Computed values

AuPt3O6 (space group Cmmm, No. 65)
functional: DFT (r2SCAN)
remark: metallic, and in good metals electrons carry most of the heat
bulk over shear modulus: 5.33
longitudinal sound speed: 4.74 km/s
transverse sound speed: 1.84 km/s
mean sound speed: 2.08 km/s
Debye temperature: 272 K
minimum lattice thermal conductivity: 0.90 W/(m K)